perturbation theory (r2SCAN) run on tetragonal Au₃Zn₂CuSi₂Te₈ [P4̄], temperature: 600, bands: hse06, carriers: holes, doping: 19 finished: electronic dielectric constant supplied to AMSET = 13.6